Simulation summary

With DFT (r2SCAN), we obtain for cubic Ti₃Ge in Pm3̄m, cubic a mean net atomic charge of Ti from Bader analysis of 0.63 e and a mean net atomic charge of Ge from Bader analysis of -1.90 e.